Computed values

Formula	Symmetry	Method	Directionally averaged hole effective mass (harmonic mean) [m_e]
Ag2HgS4Si	I-42m	MS1	0.982
KRbS5	Cm	vdW-DF-C09	1.011